Computed values

| Formula | Space group | Method | Sommerfeld constant [mJ/(mol K²)] |
|---|---|---|---|
| La<sub>6</sub>IrNi intermetallic | P-1 | PBEsol+DMFT | 23.496 |
| TaTi2Cr3P3 | Amm2 | PBEsol+DMFT | 3.690 |